Calculated properties

Task: estimate the r²SCAN result for Sr2Pt4ZnIn3 (space group P-4m2).
Answer: energy above the convex hull 62 meV per atom, atomization energy per atom 4.26 eV per atom, density of states at the Fermi energy 0.42 per eV per atom, γ_band 10.0 mJ/(mol K²), theoretical density 10.01 g/cm3 and ΔH_f (incl. SOC) -0.721 eV per atom

Q: What does PBEsol+DMFT give for Ti4N3 (space group Cmmm)?
A: The linear specific heat coefficient γ is 10.598 mJ/(mol K²).

Task: estimate the PBEsol+DMFT result for the (100) surface of LaRhPF (space group P4/nmm) (3.9 Å thick layer).
Answer: linear specific heat coefficient γ 3.712 mJ/(mol K²)

Task: estimate the r2SCAN+rVV10 result for Ag3ThBr8 (space group R-3m).
Answer: energy above the convex hull 47 meV per atom, atomization energy per atom 3.32 eV per atom, density of states at the Fermi energy 0.64 per eV per atom, γ_band 18.2 mJ/(mol K²), theoretical density 5.58 g/cm3 and ΔH_f (incl. SOC) -1.006 eV per atom

Task: estimate the r²SCAN result for Fe3AuAl4 (space group P4/mmm).
Answer: energy above the convex hull 85 meV per atom, atomization energy per atom 4.21 eV per atom, density of states at the Fermi energy 0.61 per eV per atom, γ_band 11.52 mJ/(mol K²), theoretical density 7.47 g/cm3 and ΔH_f (incl. SOC) -0.251 eV per atom

Q: What does PBEsol+DMFT give for TaTi3Ru2Rh2Co4Al4 (space group Fmm2)?
A: The linear specific heat coefficient γ is 38.93 mJ/(mol K²).

In the lab, LaTe (Fm-3m) shows a formation enthalpy of -279.2 kJ/mol (298 K, Knudsen effusion mass spectrometry). In the lab, LaTe (NaCl type, Fm-3m) shows a Sommerfeld coefficient of 5.24 mJ/(mol K²) (separated from specific heat at medium temperatures). In the lab, LaTe (cubic, Fm-3m) shows a density of 6.68 g/cm³ (theoretical density).
Q: What does r2SCAN+rVV10 give for LaTe (space group P63/mmc)?
A: The energy above the convex hull is 44 meV per atom, the atomization energy per atom is 5.17 eV per atom, the density of states at the Fermi energy is 0.23 per eV per atom, the γ_band is 1.10 mJ/(mol K²), the theoretical density is 6.53 g/cm3 and the ΔH_f (incl. SOC) is -1.793 eV per atom.

Q: What does r²SCAN give for ThZn3Ga (space group I4mm)?
A: The energy above the convex hull is 0.0 meV per atom, the atomization energy per atom is 3.08 eV per atom, the density of states at the Fermi energy is 0.30 per eV per atom, the γ_band is 3.60 mJ/(mol K²), the theoretical density is 8.91 g/cm3 and the ΔH_f (incl. SOC) is -0.447 eV per atom.

Task: estimate the r²SCAN result for AgCu2MnS4 (space group I-42m).
Answer: energy above the convex hull 66 meV per atom, atomization energy per atom 3.63 eV per atom, density of states at the Fermi energy 0.47 per eV per atom, γ_band 8.96 mJ/(mol K²) and theoretical density 4.58 g/cm3

Q: What does r²SCAN give for Ca4AlGe3 (space group Pmm2)?
A: The energy above the convex hull is 15 meV per atom, the atomization energy per atom is 3.62 eV per atom, the density of states at the Fermi energy is 0.23 per eV per atom, the γ_band is 4.40 mJ/(mol K²) and the theoretical density is 3.30 g/cm3.

Task: estimate the r²SCAN result for HfVInC (space group P-6m2).
Answer: energy above the convex hull 76 meV per atom, atomization energy per atom 5.82 eV per atom, density of states at the Fermi energy 0.33 per eV per atom, γ_band 3.08 mJ/(mol K²), theoretical density 9.52 g/cm3 and ΔH_f (incl. SOC) -0.565 eV per atom

Task: estimate the PBEsol+DMFT result for MoVS4 (space group P2/m).
Answer: linear specific heat coefficient γ 13.140 mJ/(mol K²)